r2SCAN+rVV10 gives the cesium thallium yttrium sulfide CsTlY2S4 (space group No. 187) (at T = 600 K) a median free path ℓ of the phonons that carry heat of 4.8 nm, a median group velocity of heat-carrying phonons of 2.2 km/s and a median phonon lifetime (heat-carrying modes) of 2.5 ps.

DFT-r2SCAN predicts that the strontium magnesium tungsten nitride SrMg2WN4 (space group No. 31) (at T = 300 K) has a median free path ℓ of the phonons that carry heat of 110 nm, a median group velocity of heat-carrying phonons of 3.1 km/s and a median phonon lifetime (heat-carrying modes) of 27 ps.

r2SCAN+U predicts that MnScIrO6 (space group P-31c) (at 600 K) has a median free path ℓ of the phonons that carry heat of 11 nm, a median group velocity of heat-carrying phonons of 3.3 km/s and a median phonon lifetime (heat-carrying modes) of 3.3 ps.

DFT-r2SCAN predicts that zinc germanium dinitride (ZnGeN2) (space group No. 122) (at T = 300 K) has a median free path ℓ of the phonons that carry heat of 310 nm, a median group velocity of heat-carrying phonons of 4.1 km/s and a median phonon lifetime (heat-carrying modes) of 74 ps.

DFT-r2SCAN gives BaTb2PdO5 (space group P4/mbm) (at 300 K) a median free path ℓ of the phonons that carry heat of 11 nm, a median group velocity of heat-carrying phonons of 2.5 km/s and a median phonon lifetime (heat-carrying modes) of 4.7 ps.

DFT-r2SCAN predicts that Sr2CrN3 (space group P-1) (at 300 K) has a median free path ℓ of the phonons that carry heat of 39 nm, a median group velocity of heat-carrying phonons of 3.0 km/s and a median phonon lifetime (heat-carrying modes) of 10 ps.

DFT-r2SCAN predicts that the platinum scandium tantalum oxide PtScTaO6 (space group No. 102) (at T = 300 K) has a median free path ℓ of the phonons that carry heat of 110 nm, a median group velocity of heat-carrying phonons of 3.1 km/s and a median phonon lifetime (heat-carrying modes) of 26 ps.

DFT-r2SCAN gives Na4Al3Ge3O12Cl (space group P-43n) (at 300 K) a median free path ℓ of the phonons that carry heat of 100 nm, a median group velocity of heat-carrying phonons of 2.7 km/s and a median phonon lifetime (heat-carrying modes) of 25 ps.

r2SCAN+rVV10 gives P2S7 (space group No. 2) (at T = 300 K) a median free path ℓ of the phonons that carry heat of 11 nm, a median group velocity of heat-carrying phonons of 1.8 km/s and a median phonon lifetime (heat-carrying modes) of 5.9 ps.

r2SCAN+U predicts that alpha-PbO2-type manganous fluoride (at T = 300 K) has a median free path ℓ of the phonons that carry heat of 12 nm, a median group velocity of heat-carrying phonons of 2.3 km/s and a median phonon lifetime (heat-carrying modes) of 4.6 ps.

DFT-r2SCAN predicts that the terbium iron aluminum sulfide Tb3FeAlS7 (space group No. 173) (at T = 300 K) has a median free path ℓ of the phonons that carry heat of 11 nm, a median group velocity of heat-carrying phonons of 2.3 km/s and a median phonon lifetime (heat-carrying modes) of 4.0 ps.

r2SCAN+U gives FeO7P2Sr (space group No. 14) (at T = 300 K) a median free path ℓ of the phonons that carry heat of 21 nm, a median group velocity of heat-carrying phonons of 2.8 km/s and a median phonon lifetime (heat-carrying modes) of 6.6 ps.

DFT-r2SCAN predicts that phi-Al10Mn3 (at T = 300 K) has a median free path ℓ of the phonons that carry heat of 28 nm, a median group velocity of heat-carrying phonons of 4.0 km/s and a median phonon lifetime (heat-carrying modes) of 6.5 ps.

r2SCAN+rVV10 predicts that the manganese aluminum telluride MnAl2Te4 (space group No. 82) (at T = 300 K) has a median free path ℓ of the phonons that carry heat of 81 nm, a median group velocity of heat-carrying phonons of 1.7 km/s and a median phonon lifetime (heat-carrying modes) of 39 ps.

DFT-r2SCAN predicts that Ti2Ru3Sb2 (space group R3m) (at 600 K) has a median free path ℓ of the phonons that carry heat of 23 nm, a median group velocity of heat-carrying phonons of 2.9 km/s and a median phonon lifetime (heat-carrying modes) of 7.2 ps.

DFT-r2SCAN predicts that zinc monoselenide (ZnSe) (space group No. 160) (at T = 300 K) has a median free path ℓ of the phonons that carry heat of 120 nm, a median group velocity of heat-carrying phonons of 2.2 km/s and a median phonon lifetime (heat-carrying modes) of 50 ps.

r2SCAN+U gives the strontium yttrium iron oxide Sr2YFe3O8 (space group No. 123) (at T = 300 K) a median free path ℓ of the phonons that carry heat of 16 nm, a median group velocity of heat-carrying phonons of 3.3 km/s and a median phonon lifetime (heat-carrying modes) of 4.6 ps.

DFT-r2SCAN predicts that tin(II) tungstate (SnWO4) (space group No. 14) (at T = 300 K) has a median free path ℓ of the phonons that carry heat of 18 nm, a median group velocity of heat-carrying phonons of 1.8 km/s and a median phonon lifetime (heat-carrying modes) of 9.4 ps.

r2SCAN+rVV10 predicts that ordered Sr0.5Ca0.5S (space group No. 129) (at T = 300 K) has a median free path ℓ of the phonons that carry heat of 37 nm, a median group velocity of heat-carrying phonons of 2.9 km/s and a median phonon lifetime (heat-carrying modes) of 12 ps.

r2SCAN+rVV10 predicts that the potassium tin antimonide KSnSb (space group No. 186) (at T = 300 K) has a median free path ℓ of the phonons that carry heat of 33 nm, a median group velocity of heat-carrying phonons of 1.6 km/s and a median phonon lifetime (heat-carrying modes) of 21 ps.

DFT-r2SCAN gives Ag2CaO12P4 (space group No. 125) (at T = 600 K) a median free path ℓ of the phonons that carry heat of 1.6 nm, a median group velocity of heat-carrying phonons of 1.9 km/s and a median phonon lifetime (heat-carrying modes) of 0.87 ps.

DFT-r2SCAN gives the vanadium iron aluminum silicide VFe4AlSi2 (space group No. 166) (at T = 300 K) a median free path ℓ of the phonons that carry heat of 42 nm, a median group velocity of heat-carrying phonons of 3.7 km/s and a median phonon lifetime (heat-carrying modes) of 14 ps.

DFT-r2SCAN gives BeO (space group F-43m) (at 600 K) a median free path ℓ of the phonons that carry heat of 34 nm, a median group velocity of heat-carrying phonons of 6.9 km/s and a median phonon lifetime (heat-carrying modes) of 4.6 ps.

DFT-r2SCAN gives NaGeO(AsO4) (space group C2/c) (at 300 K) a median free path ℓ of the phonons that carry heat of 25 nm, a median group velocity of heat-carrying phonons of 3.5 km/s and a median phonon lifetime (heat-carrying modes) of 5.8 ps.

DFT-r2SCAN predicts that lithium zinc orthosilicate (Li2ZnSiO4) (space group No. 31) (at T = 600 K) has a median free path ℓ of the phonons that carry heat of 37 nm, a median group velocity of heat-carrying phonons of 3.4 km/s and a median phonon lifetime (heat-carrying modes) of 9.2 ps.

DFT-r2SCAN predicts that the radium lead oxide Ra2PbO4 (space group No. 139) (at T = 300 K) has a median free path ℓ of the phonons that carry heat of 24 nm, a median group velocity of heat-carrying phonons of 2.0 km/s and a median phonon lifetime (heat-carrying modes) of 12 ps.

DFT-r2SCAN gives La2BiInO7 (space group Imma) (at 300 K) a median free path ℓ of the phonons that carry heat of 66 nm, a median group velocity of heat-carrying phonons of 2.8 km/s and a median phonon lifetime (heat-carrying modes) of 22 ps.

r2SCAN+U predicts that layered lithium cobalt dioxide (at T = 600 K) has a median free path ℓ of the phonons that carry heat of 11 nm, a median group velocity of heat-carrying phonons of 5.0 km/s and a median phonon lifetime (heat-carrying modes) of 2.0 ps.

DFT-r2SCAN gives the gallium aluminum oxide GaAlO3 (space group No. 33) (at T = 300 K) a median free path ℓ of the phonons that carry heat of 30 nm, a median group velocity of heat-carrying phonons of 3.9 km/s and a median phonon lifetime (heat-carrying modes) of 7.2 ps.

DFT-r2SCAN gives the barium lutetium oxide BaLu2O4 (space group No. 63) (at T = 300 K) a median free path ℓ of the phonons that carry heat of 27 nm, a median group velocity of heat-carrying phonons of 2.4 km/s and a median phonon lifetime (heat-carrying modes) of 10 ps.

DFT-r2SCAN gives AsO3Sr (space group No. 1) (at T = 300 K) a median free path ℓ of the phonons that carry heat of 10 nm, a median group velocity of heat-carrying phonons of 2.2 km/s and a median phonon lifetime (heat-carrying modes) of 4.1 ps.

DFT-r2SCAN gives AsLa3O3 (space group No. 12) (at T = 600 K) a median free path ℓ of the phonons that carry heat of 6.9 nm, a median group velocity of heat-carrying phonons of 2.1 km/s and a median phonon lifetime (heat-carrying modes) of 3.3 ps.